Simulation summary

CdHgTe2 (R3m); PET-MAD-S 1.6 (machine-learned potential); unit cell volume (hexagonal axes) 424.2 Å³; number of formula units Z 3; volume per atom 35.35 Å³
Tb2Fe3Al (P63/mmc); r2SCAN; unit cell volume (12 atoms) 209.3 Å³
HfSiF8 (P-4); r2SCAN+rVV10; unit cell volume 298.8 Å³; number of atoms in the cell 20; volume per atom 14.94 Å³
MoNb2C (Cmcm); PET-OMat-S (machine-learned potential); unit cell volume 227.9 Å³; number of formula units Z 4; volume per atom 14.24 Å³
CoTe (R3m); r2SCAN; unit cell volume (hexagonal axes) 344.9 Å³; number of atoms in the cell 18
LaPdSb (P63mc); r2SCAN+rVV10; unit cell volume 150.7 Å³; number of formula units Z 2
VBr3 (C2/m); r2SCAN+rVV10; unit cell volume 438.2 Å³; number of formula units Z 4
RbKZn2As2 (P-3m1); vdW-DF3-opt2; unit cell volume 161.6 Å³; number of atoms in the cell 6